| Crystal | Symmetry | Case | Functional | Result |
|---|---|---|---|---|
| orthorhombic BiSc₇Al₂₄N₃₂ | Cmm2 | - | r2SCANh | mean atomic volume 11.5 Å³/atom |
| orthorhombic ordered Mg₀.₂₅Cd₀.₇₅Te | Amm2 | Al_Mg center, growth conditions giving the lowest defect formation energy | r2SCAN+rVV10 with HSE06 band edges | formation energy with the Fermi level at midgap -0.05 eV |
| CaScNi2Si4 | Amm2 | - | r²SCAN | imaginary part of the dielectric constant due to interband transitions at 0.5 eV 37; imaginary part of the dielectric constant due to interband transitions at 0.75 eV 36; imaginary part of the dielectric constant due to interband transitions at 1 eV 22; imaginary part of the dielectric constant due to interband transitions at 1.25 eV 14; imaginary part of the dielectric constant due to interband transitions at 1.5 eV 10; imaginary part of the dielectric constant due to interband transitions at 2 eV 15 |
| tetragonal ScZr₂Ru₃ | P4/mmm | - | r²SCAN | occupation n_3d per Sc atom 1.8; Sc 3d-band center vs. EF (occupied states) -1.96 eV; occupation n_4d per Zr atom 2.9; Zr 4d-band center vs. EF (occupied states) -2.59 eV; occupation n_4d per Ru atom 7.4; Ru 4d-band center vs. EF (occupied states) -2.21 eV |